- Ba3Zn5In2O11 (F-43m): DFT (r2SCAN) largest longitudinal e 0.46 C/m², largest longitudinal d 3.9 pC/N, largest shear d 6.7 pC/N, size of hydrostatic d 0.0 pC/N, largest longitudinal g 29.3 mV m/N, largest thickness coupling k2 0.8 %
- MnFe2F8 (I-42m): r2SCAN+U and HSE06 largest longitudinal e 1.62 C/m², largest longitudinal d 22.7 pC/N, size of hydrostatic d 0.0 pC/N, largest longitudinal g 112 mV m/N, largest thickness coupling k2 10.5 %, largest shear thickness coupling k2 36.8 %
- CsIn3 (I-4m2): DFT (r2SCAN) largest longitudinal e 0.10 C/m², largest longitudinal d 3.5 pC/N, largest shear d 11.2 pC/N, size of hydrostatic d 0.0 pC/N, largest longitudinal g 9.8 mV m/N, largest thickness coupling k2 0.1 %
- CuAlCr4Se8 (F-43m): r2SCAN and HSE06 largest longitudinal e 0.01 C/m², largest longitudinal d 0.1 pC/N, largest shear d 0.2 pC/N, size of hydrostatic d 0.0 pC/N, largest longitudinal g 1.2 mV m/N, largest thickness coupling k2 0.0 %